First-principles data

Within r2SCAN-L, Cu₃BiSe₄ (P-43m, cubic) is found to have a unit cell volume of 190.7 Å³, a number of formula units Z of 1 and a volume per atom of 23.84 Å³.
NaLiTiMoO6 (R3) was studied in DFT-PBEsol, where its volume of the unit cell (hexagonal axes, 30 atoms) equals 323.6 Å³ and its volume per atom equals 10.79 Å³.